DFT results

TiTa<sub>2</sub>Al in P4/mmm, no. 123 by PET-OMAD-S (machine-learned potential) -> single-crystal elastic constant C11 142.5 GPa, single-crystal elastic constant C12 164.9 GPa, single-crystal elastic constant C13 117.5 GPa, single-crystal elastic constant C33 218.8 GPa, single-crystal elastic constant C44 61.41 GPa
HfAu<sub>2</sub>Ga in Fm-3m, no. 225 by PET-OMAD-S (machine-learned potential) -> single-crystal elastic constant C11 139.8 GPa, single-crystal elastic constant C12 142.7 GPa, single-crystal elastic constant C44 25.29 GPa